1. PaPtBe (space group P63/mmc, #194): DFT-r2SCAN DOS(E_F) 0.75 per eV per atom
2. Na2Cd2ZrO5 (space group P-1, #2): DFT-HSE06 ΔH_f -1.98 eV/atom